Formula	Space group	System	Functional	Result
monoclinic GaAl₂BSb₄	Pm, no. 6	-	r2SCAN meta-GGA	mean distance from Al to its 4 nearest neighbours 2.658 Å; mean distance from B to its 4 nearest neighbours 2.372 Å
monoclinic Al₂Ga₂Se₃STe₂	Pm, no. 6	2/2 SL	HSE06 hybrid DFT	mean distance from Al to its 4 nearest neighbours 2.442 Å; mean distance from Ga to its 4 nearest neighbours 2.462 Å